{"formula": "perovskite KNiF3", "sg": "Pm-3m", "xc": "r2SCAN+U", "magnetization M [μB/atom]": 0.00}
{"formula": "S1 Se1 V2", "sg": "Pmmn, #59", "case": "(010)-plane biaxial strain: -0.8%", "xc": "DFT-PBEsol", "computed bandgap [eV]": 0.00}
{"formula": "Cl1 Mn2 P1", "sg": "P-6m2, #187", "xc": "r2SCAN+rVV10", "formation enthalpy [eV/atom]": -0.77}
{"formula": "C3 Nb1 Ta2", "sg": "Amm2, #38", "xc": "SevenNet-0 (machine-learned potential)", "min. optical phonon freq. at Γ (imag. as negative) [1/cm]": 56.45}
{"formula": "Ag1 Mo1 Na1 O4", "sg": "Imma, #74", "xc": "DFT (r2SCAN)", "density [g/cm^3]": 4.98, "E_hull (compound itself excluded from the hull) [meV per atom]": -1, "cohesive energy [eV/atom]": 4.77}
{"formula": "Cs2MgGeSe4", "sg": "I-42m", "xc": "GW (G₀W₀@r2SCAN)", "computed bandgap [eV]": 3.85}
{"formula": "Si2 Ti1 V1", "sg": "P4/mmm, #123", "xc": "DFT (LDA)", "min. optical phonon freq. at Γ (imag. as negative) [1/cm]": 115.2}
{"formula": "Ni1 P1 S4", "sg": "C2/m, #12", "case": "sheet, number of layers: 2", "xc": "rVV10", "cleavage energy [J/m²]": 0.40}
{"formula": "cubic CdSe", "sg": "F-43m, #216", "xc": "DFT-PBEsol", "Hill shear modulus [GPa]": 15.37, "Young's modulus (Voigt–Reuss–Hill average) [GPa]": 41.97, "elastic tensor component C11 [GPa]": 63.72, "elastic tensor component C12 [GPa]": 46.25, "elastic tensor component C44 [GPa]": 22.43, "observed": "CdSe (F-43m): Young's modulus = 53 GPa (film, on GaSb (211)B substrate, nanoindentation); CdSe (P63mc): shear modulus = 15.3 GPa"}
{"formula": "Pb2 Se2 Sn1 Te1", "sg": "I4/mmm, #139", "xc": "PET-MAD-S 1.6 (machine-learned potential)", "min. optical phonon freq. at Γ (imag. as negative) [1/cm]": 19.15}
{"formula": "Co1 Cs2 F6 V1", "sg": "Pmma, #51", "xc": "r2SCAN+U", "maximum local moment m_max [Bohr magnetons]": 2.63, "saturation magnetization [T]": 0.00, "energetic preference for ferromagnetism over the lowest-lying alternative ordering [meV per magnetic atom]": -76}
{"formula": "Nb2 Se4 Sn1", "sg": "R-3m, #166", "xc": "r2SCAN+rVV10", "average volume per atom [Å³/atom]": 22.7}
{"formula": "Ba5 In4 S7 Te4", "sg": "Imm2, #44", "xc": "r2SCAN+rVV10", "density [g/cm^3]": 4.94, "E_hull (compound itself excluded from the hull) [meV per atom]": 2, "cohesive energy [eV/atom]": 4.23}
{"formula": "rutile SnO2", "sg": "P42/mnm", "case": "at 8 GPa", "xc": "DFT-PBEsol", "computed bandgap [eV]": 1.24, "observed": "SnO2 (P42/mnm) at ambient pressure: band gap = 3.5 eV (approximate)"}
{"formula": "Al2 Ru1 Ti1", "sg": "F-43m, #216", "xc": "DFT-PBE", "formation enthalpy [eV/atom]": -0.56}
{"formula": "NaCrO2(SO4)", "sg": "P21/m", "xc": "r2SCAN+U", "average volume per atom [Å³/atom]": 11.5}